Calculated properties

Compound & Space group & Case & Functional & Result \\
\hline
VMoRh & P4/nmm, No. 129 & - & r²SCAN & vanadium electric field gradient (V_zz) 0.57 ×10²¹ V/m²; (V_xx − V_yy)/V_zz at the V site 0.00; V quadrupolar coupling magnitude 0.721 MHz; highest pure quadrupole resonance frequency of vanadium 0.154 MHz; molybdenum electric field gradient (V_zz) 2.64 ×10²¹ V/m²; (V_xx − V_yy)/V_zz at the Mo site 0.00 \\
3R-tungsten disulphide & R3m, No. 160 & - & r2SCAN+rVV10 & vibrational Helmholtz free energy at 50 K 53 meV/atom; vibrational Helmholtz free energy at 100 K 51 meV/atom; vibrational Helmholtz free energy at 200 K 41 meV/atom; vibrational Helmholtz free energy at 298 K 22 meV/atom; vibrational Helmholtz free energy at 600 K -75 meV/atom; vibrational Helmholtz free energy at 1000 K -261 meV/atom \\
CaHf2WO8 & Cmmm, No. 65 & - & r²SCAN & V/N 12.6 A^3/atom \\
YCo2Ge2 & I4/mmm, No. 139 & non-spin-polarized & r²SCAN & shear elastic modulus 84 GPa; E-modulus 210 GPa \\